Simulation summary

- HfZrLiAg (space group P4mm, #99): r2SCAN+SOC cell volume 79.37 Å³, number of atoms in the cell 4
- GaInO3 (space group R-3): MACE-MPA-0 (machine-learned potential) unit cell volume (hexagonal axes) 346.2 Å³, number of formula units Z 6
- Rb$_{3}$NiO$_{2}$(TeO$_{3}$) (space group P$\bar{1}$, #2): r2SCAN unit cell volume (Z = 2) 437.2 Å³
- YNiAl$_{2}$ (space group Cmcm, #63): r2SCAN volume of the unit cell 283.5 Å³, number of formula units Z 4
- BaSiP2 (space group I-42d): r2SCAN unit-cell volume (16 atoms) 395.0 Å³, volume per atom 24.69 Å³
- PtNi$_{3}$S$_{6}$ (space group R3, #146): PET-OMat-S (machine-learned potential) cell volume V (hexagonal axes) 469.7 Å³, number of atoms in the cell 30
- Sr$_{2}$NiPd (space group P6$_{3}$/mmc, #194): r2SCAN+rVV10 unit cell volume (8 atoms) 244.8 Å³, volume per atom 30.60 Å³
- ThAl$_{3}$C (space group Cmcm, #63): r2SCAN unit cell volume 351.4 Å³, number of atoms in the cell 20
- Sc6AlGaSi4 (space group C2/m): HSE06 volume of the conventional unit cell 447.4 Å³, number of formula units Z 2
- WMoP2I2 (space group P-6m2): rev-vdW-DF2 cell volume 121.9 Å³, number of formula units Z 1
- Ba$_{5}$Ta$_{4}$O$_{15}$ (space group P$\bar{3}$m1, #164): r2SCANh volume of the unit cell (24 atoms) 343.2 Å³
- CsSc$_{18}$As$_{12}$Te$_{9}$ (space group P$\bar{6}$2m, #189): r2SCAN+rVV10 cell volume (40 atoms) 1032 Å³
- Ti$_{2}$FeCo$_{3}$Ge$_{2}$ (space group Pn$\bar{3}$m, #224): r2SCAN unit cell volume (16 atoms) 195.2 Å³, volume per atom 12.20 Å³
- Ta$_{3}$WB$_{4}$ (space group P$\bar{1}$, #2): PBEsol volume of the unit cell (16 atoms) 173.7 Å³
- Ag2HfWO6 (space group Fm-3m): PBEsol unit cell volume 496.9 Å³, number of atoms in the cell 40
- NaAs$_{4}$O$_{6}$Cl (space group Cm, #8): vdW-DF3-opt2 conventional cell volume (Z = 2) 412.1 Å³, volume per atom 17.17 Å³